Calculated properties

formula	space group	method	calculated lowest direct bandgap [eV]	experiment
rocksalt LiCl	Fm-3m	LDA	6.595	band gap 9.5 eV (NaCl structure, approximate value)